At the r2SCAN+rVV10 level, Ag2HgGeTe2S2 (Fmm2) shows a real dielectric function ε1(633 nm) of 10 and an Im(ε) at 633 nm of 7.0.
At the r²SCAN level, La2Ag4In5 (Immm) shows a real dielectric function ε1(633 nm) of -8.2 and an Im(ε) at 633 nm of 24.
At the r²SCAN level, Pr3Ag4Sn4 (Immm) shows a real dielectric function ε1(633 nm) of 7.0 and an Im(ε) at 633 nm of 18.
According to r²SCAN, Fe5Co3 (R-3m) has a real dielectric function ε1(633 nm) of -0.71 and an Im(ε) at 633 nm of 21.
According to r²SCAN, Y2PdSn3 (Cm) has a real dielectric function ε1(633 nm) of 1.5 and an Im(ε) at 633 nm of 23.
At the r²SCAN level, La3Ni8Cu (R3m) shows a real dielectric function ε1(633 nm) of 0.62 and an Im(ε) at 633 nm of 23.
At the r²SCAN level, SrY3Al8 (P3m1) shows a real dielectric function ε1(633 nm) of 1.7 and an Im(ε) at 633 nm of 25.
At the r²SCAN level, SrPdCuGa2 (I-4m2) shows a real dielectric function ε1(633 nm) of -10 and an Im(ε) at 633 nm of 14.